Computed values

Within r²SCAN, La₄CoCu in P2₁/m is found to have an unscreened free-carrier plasma energy ħω_p of 2.68 eV, a minimum unscreened plasma energy over polarizations of 2.35 eV, a position of the lowest plasmon resonance of 10.67 eV, a localized surface plasmon resonance quality factor −ε1/ε2 at 633 nm of 0.35, a total solar absorptance of an opaque surface of 35 % and a visible light transmission (VLT) through a 10 nm film of 23 %.

Zr₃Cu₄Zn₂ in P3̄m1 was studied in r²SCAN, where its unscreened free-carrier plasma energy ħω_p equals 2.90 eV, its minimum unscreened plasma energy over polarizations equals 2.78 eV, its position of the lowest plasmon resonance equals 14.45 eV, its localized surface plasmon resonance quality factor −ε1/ε2 at 633 nm equals 0.08, its total solar absorptance of an opaque surface equals 44 % and its visible light transmission (VLT) through a 10 nm film equals 29 %.

LaPd7P2 in I4/mmm was studied in r²SCAN, where its unscreened free-carrier plasma energy ħω_p equals 3.84 eV, its minimum unscreened plasma energy over polarizations equals 3.02 eV, its position of the lowest plasmon resonance equals 19.89 eV, its total solar absorptance of an opaque surface equals 49 %, its visible light transmission (VLT) through a 10 nm film equals 26 % and its width of the hyperbolic region equals 0.00 eV.

Within r²SCAN+rVV10, Y₃BiP₂ in P3̄m1 is found to have an unscreened free-carrier plasma energy ħω_p of 2.79 eV, a minimum unscreened plasma energy over polarizations of 1.69 eV, a position of the lowest plasmon resonance of 15.86 eV, a total solar absorptance of an opaque surface of 61 %, a visible light transmission (VLT) through a 10 nm film of 36 % and a width of the hyperbolic region of 0.09 eV.

Sc₄NiC₂Bi in P6̄m2 was studied in r²SCAN, where its unscreened free-carrier plasma energy ħω_p equals 3.65 eV, its minimum unscreened plasma energy over polarizations equals 0.83 eV, its position of the lowest plasmon resonance equals 13.21 eV, its total solar absorptance of an opaque surface equals 47 %, its visible light transmission (VLT) through a 10 nm film equals 24 % and its width of the hyperbolic region equals 0.44 eV.

SrIr₂GeAs in I4mm was studied in r²SCAN, where its unscreened free-carrier plasma energy ħω_p equals 3.64 eV, its minimum unscreened plasma energy over polarizations equals 3.56 eV, its position of the lowest plasmon resonance equals 15.68 eV, its total solar absorptance of an opaque surface equals 52 %, its visible light transmission (VLT) through a 10 nm film equals 31 % and its width of the hyperbolic region equals 0.00 eV.

NbCoRhZn in F4̄3m was studied in r²SCAN, where its unscreened free-carrier plasma energy ħω_p equals 2.46 eV, its position of the lowest plasmon resonance equals 15.39 eV, its total solar absorptance of an opaque surface equals 45 %, its visible light transmission (VLT) through a 10 nm film equals 15 % and its mean imaginary dielectric constant ε₂ due to interband transitions at wavelengths of 800 to 2500 nm equals 29.

HfPdPtGa in F4̄3m was studied in r²SCAN, where its unscreened free-carrier plasma energy ħω_p equals 4.91 eV, its position of the lowest plasmon resonance equals 13.92 eV, its localized surface plasmon resonance quality factor −ε1/ε2 at 633 nm equals 0.31, its total solar absorptance of an opaque surface equals 43 %, its visible light transmission (VLT) through a 10 nm film equals 41 % and its mean imaginary dielectric constant ε₂ due to interband transitions at wavelengths of 800 to 2500 nm equals 34.